First-principles data

Sb₂Te₃ (antimony telluride) in R3̄m, no. 166 was studied in LDA, where its theoretical density equals 6.77 g/cc, its E_hull (compound itself excluded from the hull) equals -29 meV atom⁻¹ and its density of states at the Fermi level equals 0.01 per eV per atom. Experiment gives it a density of 6.5 g/cm³ (rhombohedral).
Ti₄O₅ in I4/m, no. 87 was studied in r²SCAN, where its theoretical density equals 5.00 g/cc, its E_hull (compound itself excluded from the hull) equals 56 meV atom⁻¹, its E_coh per atom equals 6.61 eV per atom and its density of states at the Fermi level equals 0.39 per eV per atom.
KGdCuO₃ in C2/m, no. 12 was studied in r2SCAN+U+rVV10, where its theoretical density equals 6.01 g/cc and its E_hull (compound itself excluded from the hull) equals -18 meV atom⁻¹.
In₂Ge in C2/m, no. 12 was studied in PBEsol, where its theoretical density equals 7.119 g/cc, its mean nearest-neighbour (NN) spacing equals 2.902 Å, its lattice parameter a equals 11.39 Å, its unit-cell edge length b equals 3.725 Å, its c-axis length equals 7.224 Å and its interaxial angle β in the conventional cell equals 113.1 degrees.
amorphous Cu22.5Nb22.5Ti22.5Zr22.5Co10 was studied in r²SCAN (remark: a learned potential made the glass), where its mass per unit volume equals 7.15 g/cc.
TiO₂(CO₂)₂ in P1̄, no. 2 was studied in r2SCAN+rVV10, where its theoretical density equals 2.27 g/cc, its E_hull (compound itself excluded from the hull) equals 45 meV atom⁻¹ and its E_coh per atom equals 6.16 eV per atom.
CdSiP2 in I-42d was studied in r2SCAN+rVV10, where its theoretical density equals 3.99 g/cc, its E_hull (compound itself excluded from the hull) equals -121 meV atom⁻¹ and its E_coh per atom equals 3.59 eV per atom. In experiments on it, the density is 3.998 g/cm³ (X-ray).
Within r²SCAN, Mn₃Fe₃Ga₂ in P4̄m2, no. 115 is found to have a theoretical density of 7.50 g/cc, an E_hull (compound itself excluded from the hull) of 47 meV atom⁻¹, an E_coh per atom of 3.77 eV per atom and a density of states at the Fermi level of 0.48 per eV per atom.